DFT results

DFT-r2SCAN predicts that WCr2PtC [P4/mmm] has a volume of the unit cell (5 atoms) of 63.39 Å³. DFT-r2SCAN gives tetragonal CsAgCl2 a unit cell volume (8 atoms) of 253.0 Å³. DFT-PBEsol gives Mg3YLu2Ir2Au [Amm2] a unit cell volume (Z = 2) of 360.5 Å³. DFT-r2SCAN predicts that tetragonal silver gallium disulfide has a unit cell volume (16 atoms) of 344.3 Å³. DFT-PBE predicts that HfWO5 [C2/c] has a unit cell volume of 499.0 Å³ and a number of formula units Z of 4. DFT-PBEsol predicts that TaCu3 [Pm-3m] has a unit cell volume of 53.37 Å³ and a number of formula units Z of 1. DFT-r2SCAN predicts that Pb3ZnSe4 [P4/mmm] has a volume of the conventional unit cell of 219.1 Å³ and a number of formula units Z of 1. r2SCAN+U predicts that K4Ni3O6 [P1] has a unit cell volume of 211.1 Å³ and a number of formula units Z of 1. rev-vdW-DF2 gives Ta2WNb3C3N3 [P31m] a cell volume V of 128.2 Å³ and a number of formula units Z of 1. SevenNet-0 (machine-learned potential) gives LiAgCO3 [P2_1] a unit cell volume of 147.1 Å³, a number of formula units Z of 2 and a volume per atom of 12.26 Å³. r2SCAN+SOC gives TaNb2W2Mo [Cmmm] a unit cell volume of 200.9 Å³ and a number of atoms in the cell of 12. DFT-PBEsol predicts that Be2SnGeP4 [I-4] has a unit cell volume of 294.0 Å³, a number of atoms in the cell of 16 and a volume per atom of 18.37 Å³.